Calculated properties

L12 Mn3Ir (Pm-3m) by DFT-LDA -> net magnetization μ₀M with unconstrained spin directions 0.00 T, energy of the FM state above the lowest magnetic order (collinear or noncollinear) 361 meV per magnetic atom